Simulation summary

Compound	Space group	Theory	Result
monoclinic ZrTiN₂	Cm	r²SCAN	unit-cell volume 346.6 Å³; number of formula units Z 8
tetragonal KAlF₄	P4/mmm	r²SCAN	unit-cell volume 164.9 Å³; number of atoms in the cell 12
tetragonal TiNi₃Zn₂	P4/mmm	GGA-PBEsol	unit-cell volume (Z = 1) 71.82 Å³
SbSeI	Pnma	r²SCAN	unit-cell volume (Z = 4) 406.6 Å³
cubic Ba₂FeNbO₆	Fm3̄m	r2SCAN+U	unit-cell volume (40 atoms) 535.2 Å³
Hf2Ni2Au	P4/mbm	SG4	unit-cell volume 155.2 Å³; number of formula units Z 2; volume per atom 15.52 Å³
triclinic V₂₅O₃₂	P1	r2SCAN+U	unit-cell volume (57 atoms) 595.6 Å³; volume per atom 10.45 Å³
monoclinic MnGe₂Se₄	C2/m	r2SCAN+rVV10	unit-cell volume (Z = 4) 702.2 Å³; volume per atom 25.08 Å³
ScPb2TaO6	Amm2	SevenNet-0+D3(BJ) (machine-learned potential)	unit-cell volume (Z = 2) 277.5 Å³; volume per atom 13.87 Å³
tetragonal AgAlGeSe₄	I4̄	r2SCAN+rVV10	unit-cell volume (Z = 2) 356.2 Å³
trigonal TlSiO₃	P3̄1m	HSE	unit-cell volume 144.5 Å³; number of atoms in the cell 10
tetragonal BaHfSn₂O₆	P4mm	MACE-MPA-0 (machine-learned potential)	unit-cell volume 145.9 Å³; number of formula units Z 1
tetragonal Hf₃NbN₄	P4/mmm	revPBE	unit-cell volume (8 atoms) 93.71 Å³
trigonal In₅AlP₅As	P3m1	rVV10	unit-cell volume 314.9 Å³; number of formula units Z 1; volume per atom 26.24 Å³
orthorhombic AlBNSb	Pmm2	DFT-LDA	unit-cell volume (Z = 1) 56.29 Å³; volume per atom 14.07 Å³
monoclinic TlAg(SO₄)₂	C2/m	r²SCAN	unit-cell volume (24 atoms) 335.0 Å³; volume per atom 13.96 Å³